Sc3Ni7Si4 (C2/m), (112) surface | DFT-r2SCAN (remark: on (112), next to Ni) | barrier to splitting adsorbed H2 in r2SCAN 0.28 eV | transition-state energy for splitting H2 in r2SCAN -0.15 eV
H5Li2Ni2 (P4/mmm), (001) slab | DFT-r2SCAN (remark: on the NiH2 side of (001), next to Ni) | barrier to splitting adsorbed H2 in r2SCAN 0.68 eV | barrier to splitting gaseous H2 in r2SCAN 0.285 eV | energy of H2's fragments side by side in r2SCAN -0.01 eV | transition-state energy for splitting H2 in r2SCAN 0.29 eV